Simulation summary

LiAm(CN2)2 in P21/m | DFT (r2SCAN) | volume: 12.1 Å³/atom